First-principles data

r²SCAN predicts that BaLaAl4 (F-43m) has an energy above the hull (EAH) of 56 meV per atom, a cohesion energy of 3.75 eV per atom, a N(EF) of 0.45 per eV per atom, a bare Sommerfeld coefficient of 6.42 mJ/(mol K²) and a density ρ of 4.48 g/cm3.

r²SCAN predicts that CuAg5 (Cm) has an energy above the hull (EAH) of 66 meV per atom, a cohesion energy of 2.97 eV per atom, a N(EF) of 0.26 per eV per atom, a bare Sommerfeld coefficient of 3.66 mJ/(mol K²) and a density ρ of 10.16 g/cm3.

r²SCAN predicts that Sc2PdGa2 (C2/m) has an energy above the hull (EAH) of 21 meV per atom, a cohesion energy of 4.35 eV per atom, a N(EF) of 0.53 per eV per atom, a bare Sommerfeld coefficient of 6.20 mJ/(mol K²) and a density ρ of 6.00 g/cm3.

r²SCAN predicts that La3Cu2Ga7 (R-3m) has an energy above the hull (EAH) of 104 meV per atom, a cohesion energy of 3.85 eV per atom, a N(EF) of 0.40 per eV per atom, a bare Sommerfeld coefficient of 11.3 mJ/(mol K²) and a density ρ of 7.34 g/cm3.

r²SCAN predicts that intermetallic Sr3Pt8Ag (R3m, no. 160) has an energy above the hull (EAH) of 0.0 meV per atom, a cohesion energy of 5.24 eV per atom, a N(EF) of 0.58 per eV per atom, a bare Sommerfeld coefficient of 16.6 mJ/(mol K²), a density ρ of 13.93 g/cm3 and a formation energy E_f calculated with spin–orbit coupling (SOC) of -0.728 eV per atom.

r²SCAN predicts that SrPd3O4 (strontium palladium oxide) (Pm-3n, no. 223) has an energy above the hull (EAH) of 0.0 meV per atom, a cohesion energy of 4.49 eV per atom, a N(EF) of 0.14 per eV per atom, a bare Sommerfeld coefficient of 2.56 mJ/(mol K²) and a density ρ of 7.83 g/cm3.

r²SCAN predicts that intermetallic EuPb (P4/mmm, no. 123) has an energy above the hull (EAH) of 0.0 meV per atom, a cohesion energy of 3.21 eV per atom, a N(EF) of 0.42 per eV per atom, a bare Sommerfeld coefficient of 2.00 mJ/(mol K²), a density ρ of 9.54 g/cm3 and a formation energy E_f calculated with spin–orbit coupling (SOC) of -0.747 eV per atom.

r²SCAN gives intermetallic Hf2FeAl (P4/mmm, no. 123) an energy above the hull (EAH) of 88 meV per atom, a cohesion energy of 5.51 eV per atom, a N(EF) of 0.49 per eV per atom, a bare Sommerfeld coefficient of 4.60 mJ/(mol K²), a density ρ of 10.53 g/cm3 and a formation energy E_f calculated with spin–orbit coupling (SOC) of -0.274 eV per atom.

r²SCAN predicts that intermetallic HfMoCo4 (F-43m, no. 216) has an energy above the hull (EAH) of 93 meV per atom, a cohesion energy of 5.23 eV per atom, a N(EF) of 0.91 per eV per atom, a bare Sommerfeld coefficient of 12.84 mJ/(mol K²), a density ρ of 10.78 g/cm3 and a formation energy E_f calculated with spin–orbit coupling (SOC) of -0.080 eV per atom.

r²SCAN gives intermetallic Mg5NiAg6 (Immm, no. 71) an energy above the hull (EAH) of 70 meV per atom, a cohesion energy of 2.65 eV per atom, a N(EF) of 0.39 per eV per atom, a bare Sommerfeld coefficient of 11.0 mJ/(mol K²) and a density ρ of 6.67 g/cm3.

r²SCAN gives CaIrSb (calcium iridium antimonide) (Pnma, no. 62) an energy above the hull (EAH) of 20 meV per atom, a cohesion energy of 4.68 eV per atom, a N(EF) of 0.47 per eV per atom, a bare Sommerfeld coefficient of 3.33 mJ/(mol K²), a density ρ of 9.07 g/cm3 and a formation energy E_f calculated with spin–orbit coupling (SOC) of -0.745 eV per atom.

r²SCAN gives Y8C3OSe4 (R-3m) an energy above the hull (EAH) of 23 meV per atom, a cohesion energy of 6.00 eV per atom, a N(EF) of 0.25 per eV per atom, a bare Sommerfeld coefficient of 9.6 mJ/(mol K²) and a density ρ of 5.68 g/cm3.

r²SCAN predicts that intermetallic Sr2CuAu2 (Immm, no. 71) has an energy above the hull (EAH) of 113 meV per atom, a cohesion energy of 3.41 eV per atom, a N(EF) of 0.46 per eV per atom, a bare Sommerfeld coefficient of 5.35 mJ/(mol K²), a density ρ of 8.28 g/cm3 and a formation energy E_f calculated with spin–orbit coupling (SOC) of -0.548 eV per atom.

r²SCAN gives CaCu5-type YFe5 an energy above the hull (EAH) of 21 meV per atom, a cohesion energy of 4.57 eV per atom, a N(EF) of 0.81 per eV per atom, a bare Sommerfeld coefficient of 11.40 mJ/(mol K²) and a density ρ of 6.80 g/cm3.

r²SCAN gives Nd2CoGe2 (neodymium cobalt germanide) (C2/m, no. 12) an energy above the hull (EAH) of 52 meV per atom, a N(EF) of 0.49 per eV per atom, a bare Sommerfeld coefficient of 5.75 mJ/(mol K²), a density ρ of 7.47 g/cm3 and a total magnetic moment μ_tot excluding 4f electrons of 0.00 μB per formula unit.

r²SCAN predicts that intermetallic CaTi4Rh5 (P4/mmm, no. 123) has an energy above the hull (EAH) of 9 meV per atom, a cohesion energy of 5.56 eV per atom, a N(EF) of 0.73 per eV per atom, a bare Sommerfeld coefficient of 17.1 mJ/(mol K²) and a density ρ of 7.81 g/cm3.